With PET-OMAD-S (machine-learned potential), we obtain for cubic ReO3 in Pm-3m (at 12 GPa) a lowest ω$_{opt}$(Γ) (< 0 if imaginary) of 350.2 cm-1.

Calculations on tetragonal LaRhPdP$_{2}$ in P4/nmm with r2SCAN meta-GGA yield a spectral width of the indefinite-permittivity range of 0.00 eV and a mean interband ε″ (800–2500 nm) of 25.

With r2SCAN meta-GGA, we obtain for hexagonal CrNiGe in P-62m a bulk modulus B of 142 GPa.

With r²SCAN with HSE06 band edges, we obtain for the W$_{i}$ defect in orthorhombic Zn$_{3}$WN$_{4}$ in Pmn2$_{1}$ a number of unpaired electrons (q = +6) of 0.00, a number of unpaired electrons (q = +5) of 1, a number of unpaired electrons (q = +4) of 0.00, a number of unpaired electrons (q = +3) of 1, a number of unpaired electrons (q = +1) of 1 and a number of unpaired electrons (q = 0) of 0.00.

With PET-OMat-S (machine-learned potential), we obtain for tetragonal IrCo$_{3}$Al$_{4}$ in P4/mmm a bulk modulus B of 186 GPa.

With r²SCAN+U, we obtain for rhombohedral CoSnO$_{3}$ in R-3 (at 300 K) a lattice thermal conductivity κ$_{L}$ of 11 W/m·K, a lattice thermal conductivity without isotope scattering of 11 W/m·K, a lattice thermal conductivity at a grain size of 100 nm of 6.0 W/m·K, a phononic thermal diffusivity of 4.0 mm²/s, an isochoric heat capacity Cv of 2.81 MJ/(m³ K) and a specific-heat-weighted anharmonic phonon linewidth in percent of frequency of 1.6.

Calculations on orthorhombic La$_{2}$NiZrS$_{5}$ in Cmc2$_{1}$ with r2SCAN meta-GGA yield a C11 of 179 GPa, a C12 of 48.9 GPa, a C13 of 61.7 GPa, a C22 of 128 GPa, a C23 of 65.1 GPa and a C33 of 129 GPa.

Calculations on orthorhombic Ti$_{5}$Co$_{6}$Cu in Immm (-3% uniaxial strain along [001]) with DFT (PBEsol) yield an atomic volume of 12.1 Å³ per atom.

Calculations on monoclinic SrPdIn$_{3}$Ga in Cm with HSE06 hybrid DFT yield an atomic volume of 23.6 Å³ per atom.

Calculations on monoclinic Yb$_{3}$OSF$_{5}$ in Pm with r2SCAN meta-GGA yield an atomic volume of 13.4 Å³ per atom.

Calculations on Mg2Nb2O7 in C2/m with r2SCAN meta-GGA yield a C46 of 2.2 GPa.

Calculations on YNbO2(TeO3)2 in Cmce with r2SCAN meta-GGA yield a main component V$_{zz}$ of the EFG tensor at Y of 2.85 ×10²¹ V/m², an EFG asymmetry (Y) of 0.91, a main component V$_{zz}$ of the EFG tensor at Nb of 9.71 ×10²¹ V/m², an EFG asymmetry (Nb) of 0.56, a Nb quadrupolar coupling magnitude of 75.2 MHz and a highest ν$_{NQR}$(Nb) of 12.2 MHz.

With r²SCAN with HSE06 band edges, we obtain for the P$_{Si}$ defect in cubic Si(CN$_{2}$)$_{2}$ in Pn-3m (in equilibrium with the phases into which the crystal would decompose) (remark: The perfect crystal gains by a distortion that a defect or a carrier set off in another calculation, so it is probably unstable at 0 K, and these numbers are for the undistorted form) a defect formation energy E^f for a mid-gap Fermi level of 1.43 eV.

With r2SCAN meta-GGA, we obtain for tetragonal Mg$_{4}$Ag$_{5}$In in P4/mmm a CIELAB lightness L* of 90, a CIELAB red-green coordinate a* of -1, a CIE b* of -2 and a colour coordinate C* (CIELAB) of 2.

Calculations on orthorhombic BaTiTe$_{3}$ in C222$_{1}$ with r²SCAN+rVV10 yield a 5p-projected electron count per Te site in the occupied bands of 4.7 and a band center ε_5p − E$_{F}$ of occupied Te states of -2.61 eV.

With PBE0, we obtain for RbLiCl2 in P3121 a calculated lowest direct bandgap of 7.26 eV, a density ρ of 2.28 g/cc and a formation energy with respect to competing phases of 0 meV/atom.

With r2SCAN meta-GGA, we obtain for hexagonal LuGaO$_{3}$ in P6$_{3}$cm a percent expansion of the a axis for 1% volume expansion of 0.41 and a percent change in lattice parameter c per 1% change in volume of 0.18.

With rVV10, we obtain for hexagonal HgP$_{2}$ in P6$_{3}$/mmc a bulk modulus B of 31 GPa.

Calculations on free carriers (electrons) in rhombohedral Li$_{2}$BaMg$_{2}$Si$_{2}$ in R-3m with HSE06+SOC yield a thermoelectric power at 300 K and a carrier density of 1e+18 cm⁻³ of -48 μV K⁻¹, a thermoelectric power at 300 K and a carrier density of 1e+19 cm⁻³ of -94 μV K⁻¹, a thermoelectric power at 300 K and a carrier density of 1e+20 cm⁻³ of -109 μV K⁻¹ and a thermoelectric power at 300 K and a carrier density of 1e+21 cm⁻³ of -28 μV K⁻¹.

Calculations on La on Hg's site in Hg2GeO4 in Fddd with r²SCAN+rVV10 with HSE06 band edges (remark: further charges may be stable) yield a (+1/0) level's depth below the conduction band minimum of 0.04 eV.

With r2SCAN meta-GGA, we obtain for B1 MnO a ΔE$_{f}$ of -1.87 eV per atom. In the lab, it shows a formation enthalpy of -385.1 kJ/mol (cubic, 298 K).

Calculations on monoclinic Mg$_{2}$Rh$_{3}$Ga$_{2}$ in C2/m with r2SCAN meta-GGA yield a ΔE$_{f}$ of -0.58 eV per atom.

With r2SCAN meta-GGA, we obtain for orthorhombic Lu$_{2}$Mo$_{3}$Si$_{4}$ in Pnma a main component V$_{zz}$ of the EFG tensor at Lu of -6.38 ×10²¹ V/m², an EFG asymmetry (Lu) of 0.98, a Lu quadrupolar coupling magnitude of 538 MHz and a highest ν$_{NQR}$(Lu) of 103 MHz.

With N12, we obtain for BaNiSiGe in Pm a calculated bandgap energy of 0.00 eV.

With r²SCAN+rVV10 with HSE06 band edges, we obtain for Zn vacancy in Zn3Te2Se in Cc (site 4a at 0 0.08 0, in the growth that favours it most) (remark: further charges may be stable) a formation energy E$_{f}$ of the defect with charge +2 for a Fermi level at the top of the valence band of 2.37 eV, a formation energy E$_{f}$ of the defect with charge +1 for a Fermi level at the top of the valence band of 3.29 eV, a formation energy E$_{f}$ of the defect with charge -1 for a Fermi level at the top of the valence band of 2.59 eV and a formation energy E$_{f}$ of the defect with charge -2 for a Fermi level at the top of the valence band of 2.81 eV.

Calculations on the Cl$_{O}$ defect in melt-quenched amorphous Sc–O (40 at.% Sc and 60 at.% O) (mean over sites, Fermi level at the valence band's top, against Cl2 molecules and O2 molecules) with HSE06 hybrid DFT (remark: this method failed its lab check; a learned potential made the glass; the carrier often lies away from the defect) yield a formation energy of the 0 charge state of 4.51 eV and a formation energy of the -1 charge state of 9.49 eV.

Calculations on tetragonal LiTa$_{3}$Rh$_{4}$Sb$_{4}$ in I-42m with HSE06 hybrid DFT yield a calculated lowest direct bandgap of 1.75 eV, a calculated band-gap energy (incl. SOC) of 1.15 eV and a calculated lowest direct energy gap with spin–orbit effects of 1.67 eV.

Calculations on a-Si0.83Mg0.11La0.06Ox with r2SCAN meta-GGA (remark: a learned potential made the glass) yield an E$_{form}$ of -2.965 eV per atom.

Calculations on monoclinic PbSn(AsO$_{4}$)$_{2}$ in C2/m with r2SCAN meta-GGA yield a m$_{e}$* (DOS) of 0.50 m_e, a CB effective density of states at 300 K of 8.7e+18 cm^-3, a CB1–CB2 separation of 1.90 eV, a hole effective mass m$_{p}$* of 4.0 m_e, a hole density-of-states effective mass of 10 m_e and an effective density of states at the valence band edge at 300 K of 8.4e+20 cm^-3.

With HSE06 hybrid DFT, we obtain for the (001) surface plane of triclinic Rb$_{2}$UO$_{2}$Cl$_{4}$·2H$_{2}$O in P-1 (outermost layer H (out of ClH), subsurface OH, Cl (out of ClH) and Rb, from the bulk band edges) a valence band maximum below the vacuum level of 8.59 eV.

With PET-OMAD-S (machine-learned potential), we obtain for monoclinic TlCuTiSe$_{3}$ in P2$_{1}$/m an atomic volume of 21.9 Å³ per atom.

With HSE06 hybrid DFT, we obtain for the Pm$_{Zn}$ defect in hexagonal ZnO in P6$_{3}$mc (site 2b at 1/3 2/3 0.17) (remark: 4f levels left out) a (+1/0) level relative to the valence band maximum of 2.41 eV and a (+1/0) level's depth below the conduction band minimum of 0.03 eV.